Computed values

- NaCa2IO6 (P21/c), Ca vacancy: HSE06 triple donor level (3+/2+) above E_v 0.14 eV, triple donor level (3+/2+) below E_c 4.75 eV, double donor level (2+/+) above E_v 0.86 eV, double donor level (2+/+) below E_c 4.03 eV
- trigonal PbBiIO6 (No. 149): r²SCAN convex hull distance ΔE_hull 74 meV atom⁻¹, energy of cohesion 3.37 eV/atom, mass per unit volume 7.31 g cm⁻³, spin-orbit-corrected formation energy per atom -0.666 eV/atom